Task: estimate the r2SCAN result for Rh2ZrIn (space group Fm-3m).
Answer: unscreened Drude ħω_p 4.35 eV, energy of the lowest plasmon mode 13.82 eV, solar absorptance α_s (opaque) 51 %, visible transmittance T_vis at a film thickness of 10 nm 34 % and mean imaginary part of the interband dielectric function from 800 to 2500 nm 17

Q: What does MS0 give for Mn3CoAl4 (space group P4/mmm)?
A: The net magnetization is 0.96 μB/atom.

Q: What does r2SCAN+U give for Co2ZnAgF8 (space group Cmmm) (remark: without LO-TO splitting)?
A: The highest optical phonon frequency at Γ is 493 cm^-1.

Q: What does r2SCAN give for Zn4P6N12Te (space group I-43m)?
A: The principal component of the electric field gradient at the nitrogen site is -5.80 ×10²¹ V/m², the N-site field-gradient asymmetry parameter is 0.85, the size of the N NMR quadrupolar coupling C_Q is 2.87 MHz, the highest pure quadrupole resonance frequency of nitrogen is 2.76 MHz and the principal component of the electric field gradient at the tellurium site is 0.00 ×10²¹ V/m².

Task: estimate the HSE06 result for a neutral vacancy on the La sublattice in PtLa4 (space group I4/m) (supercell of 25 atoms, under platinum-rich conditions) (remark: doubtful: it includes the strain energy of another functional's geometry).
Answer: defect formation energy 0.27 eV

Task: estimate the r2SCAN+U result for Mo2ZnBa3O9 (space group C2).
Answer: Curie–Weiss temperature 25 K

Q: What does r2SCAN+rVV10 give for the 121Sb Mössbauer spectrum of Cu2Ba2SbAs (space group P-6m2)?
A: The Sb IS vs. InSb is 1.80 mm/s, the eQV_zz(Sb) is 2.43 mm/s, the principal component of the electric field gradient at the antimony site is -5.54 ×10²¹ V/m² and the Sb-site field-gradient asymmetry parameter is 0.00.

Q: What does r2SCAN+rVV10 give for HfO2(110) [Fm-3m] covered by ZrB12(110) [Fm-3m] (remark: this method failed a lab check: work of separation)?
A: The work of separation per unit area is 2.59 J m⁻².

Q: What does r2SCAN+DMFT at 600 K with a fixed double counting give for FeCaGe (space group P4/nmm) (double counting: fixed, bands: r2scan, kelvin: 600)?
A: The magnetic-ion share of the DMFT DOS at the gap edge where that share is smaller (0 if gapless or if a wide band sets the gap) is 0.00 %.

Q: What does r2SCAN+rVV10 give for a (10-1) slab of Si2TeSe (space group Pm) (remark: perhaps lowered by a distortion)?
A: The surface energy σ is 0.32 J m⁻².

Q: What does r2SCAN give for Sc8AsP3Te3 (space group R-3m)?
A: The principal component of the electric field gradient at the tellurium site is -4.88 ×10²¹ V/m² and the Te-site field-gradient asymmetry parameter is 0.21.

Task: estimate the r2SCAN+rVV10 result for C4H4BrCuO4PS (space group P2_1/c).
Answer: mean Br Bader volume 34.9 Å^3

Task: estimate the MS-B86bl result for NaBaAs (space group P-62m).
Answer: calculated band-gap energy 1.12 eV

Task: estimate the r2SCAN result for FeSeS (space group P2_1/c) (T = 600 K).
Answer: κ_lat 12 W/(m·K), lattice thermal conductivity without isotope scattering 12 W/(m·K), polycrystalline lattice thermal conductivity (100 nm grain size) 8.3 W/(m·K), thermal diffusivity α (lattice only) 4.3 mm²/s, isochoric volumetric heat capacity 2.67 MJ/(m³ K) and anharmonic phonon linewidth as a percentage of phonon frequency (weighted by heat capacity) 0.55

Task: estimate the r2SCAN result for PtPdRh (space group Pmmn).
Answer: N(E_F) 1.57 per eV per atom

Task: estimate the r2SCAN result for a (100) slab of NiYGe2 (space group Cmcm) (4.0 Å thin film).
Answer: density of states within about 0.2 eV of the Fermi energy 0.684 states/eV per atom

Task: estimate the r2SCAN result for MnBaS3 (space group C2/c).
Answer: net magnetization 0.00 μB/atom

Q: What does HSE06 + SOC give for holes in Zn2Ge2AsP3 (space group C2)?
A: The Seebeck coefficient (1e+18 cm⁻³ doping, 300 K) is 445 uV/K, the Seebeck coefficient (1e+19 cm⁻³ doping, 300 K) is 264 uV/K, the Seebeck coefficient (1e+20 cm⁻³ doping, 300 K) is 120 uV/K and the Seebeck coefficient (1e+21 cm⁻³ doping, 300 K) is 41 uV/K.

Task: estimate the Tersoff (force field) result for 15R-SiC ((11-20) biaxial strain, ε = +1.6%).
Answer: lowest ω_opt(Γ) (< 0 if imaginary) 192.0 cm^-1

Q: What does r2SCAN give for NpLi7O6 (space group R3)?
A: The net magnetization is 0.14 μB/atom.

Task: estimate the r2SCAN+rVV10 result for ReBr3 (space group P21/m).
Answer: average volume per atom 29.5 Å^3/atom

Task: estimate the r2SCAN result for Ru3Y2Ge (space group R-3m).
Answer: unscreened Drude ħω_p 3.68 eV, minimum unscreened ħω_p over polarizations 3.55 eV, energy of the lowest plasmon mode 15.41 eV, localised surface plasmon Q factor (−ε_1/ε_2) for 633 nm light 0.39, solar absorptance α_s (opaque) 36 % and visible transmittance T_vis at a film thickness of 10 nm 24 %

Task: estimate the HSE06 result for CoNaFr2F6 (space group C2/m).
Answer: calculated band-gap energy 3.97 eV

In the lab, VCs2Cl6 (Fm-3m) shows a Curie-Weiss temperature of -138 K (Curie-Weiss fit to susceptibility).
Task: estimate the r2SCAN+U+rVV10 result for VCs2Cl6 (space group I4/mmm).
Answer: Curie temperature T_C 1.5 K, mean-field ordering temperature 2.1 K, Curie–Weiss temperature 2.1 K, energy span of the magnon dispersion 2.7 meV, spin wave stiffness parameter D_sw 7.8 meV Å² and exchange constant A 0.01 pJ/m